Q: What does r2SCAN+rVV10 give for Nb2SeBr3 [C2/m]?
A: The E_hull is 12 meV per atom, the cohesive energy Ec is 4.52 eV/atom, the N(EF) is 0.11 per eV per atom, the bare Sommerfeld coefficient is 1.56 mJ/(mol K²) and the ρ is 5.78 g/cc.

Task: estimate the PET-OMAD-S (machine-learned potential) result for GaAl2N2As [P21].
Answer: lowest ω_opt(Γ) (< 0 if imaginary) 113.5 cm-1, mean linear expansion coefficient α at 300 K 4.285 ppm/°C, Grüneisen parameter at 300 K 0.762, constant-pressure heat capacity (Cp) at 300 K 114.24 J/(mol K) and S(298.15 K) 109.44 J/(mol K)

Task: estimate the r2SCAN result for gallium antimonate (GaSbO4) [Cmmm].
Answer: vibrational entropy at 50 K 3.6 J/(mol K), vibrational entropy at 100 K 18.6 J/(mol K), vibrational entropy at 200 K 59.4 J/(mol K), vibrational entropy at 298 K 97.2 J/(mol K), vibrational entropy at 600 K 183.6 J/(mol K) and vibrational entropy at 1000 K 255.6 J/(mol K)

Task: estimate the r2SCAN result for La2Ag4Zn3In [P-4m2].
Answer: E_hull 62 meV per atom, cohesive energy Ec 2.90 eV/atom, N(EF) 0.68 per eV per atom, bare Sommerfeld coefficient 16.1 mJ/(mol K²) and ρ 7.77 g/cc